Calculated properties

CsRbCdZrO4 in I-4; optB88-vdW; conventional cell volume: 340.7 Å³; number of atoms in the cell: 16
PbB2SO2F2 in Cm; LDA; unit-cell volume: 188.2 Å³; number of atoms in the cell: 16; volume per atom: 11.76 Å³
Ta5W4Al in P4/mmm; r2SCAN+D3(BJ)-ATM; unit-cell volume: 166.6 Å³; number of formula units Z: 1
ScAg2 in I4/mmm; MACE-MPA-0 (machine-learned potential); unit cell volume (Z = 2): 115.1 Å³